Calculated properties

compound; symmetry; functional; unit-cell volume (26 atoms) [Å³]; volume per atom [Å³]
Na3FeSiO7C; P21/m; r2SCAN+U; 299.8; 11.53